* LiNdGeO₄ in Pbcn: HSE06 unit cell volume (28 atoms) 328.7 Å³
* HfZrCu in I4mm: r2SCAN unit cell volume (6 atoms) 113.6 Å³
* Mn₂IrCo₂PtAl₂ in Imma: PBEsol unit cell volume 405.7 Å³, number of atoms in the cell 32
* Zr4Nb5 in P-3m1: r²SCAN+SOC unit cell volume 180.9 Å³, number of formula units Z 1